DFT results

Ti$_{6}$Se$_{7}$S$_{2}$ (R$\bar{3}$) by r2SCAN → magnetic moment 0.00 μB per formula unit
Fe-Zn compound Fe$_{3}$Zn (Fm$\bar{3}$m) by r2SCAN → magnetic moment 7.9 μB per formula unit
barium copper oxide (Ba$_{2}$Cu$_{3}$O$_{5}$) (P$\bar{6}$2m) by r2SCAN → magnetic moment 0.00 μB per formula unit
Mg4CoPd2Ag (R-3m) by WC (remark: not the ground state) → magnetic moment 0.81 μB per formula unit
NaTiO$_{5}$As (Cmme) by r2SCAN → magnetic moment 0.00 μB per formula unit
platinum silicide (Pt$_{9}$Si) (Cmcm) by r2SCAN (remark: the magnetic order is undecided) → magnetic moment 1.10 μB per formula unit
FeB-type MnB (Pnma) by LDA → magnetic moment 1.94 μB per formula unit
InMg$_{2}$SbO$_{6}$ (R3) by r2SCAN → magnetic moment 0.00 μB per formula unit
La10RuAl3 (P63/mmc) by r2SCAN → magnetic moment 1.73 μB per formula unit
thallium copper palladium sulfide (TlCu$_{6}$Pd$_{25}$S$_{14}$) (Pm) by r2SCAN → magnetic moment 0.00 μB per formula unit
Mn$_{2}$SiGe (P2$_{1}$) by r2SCAN → magnetic moment 4.13 μB per formula unit
Ca2Ni3Si5 (Ibam) by r2SCAN → magnetic moment 0.00 μB per formula unit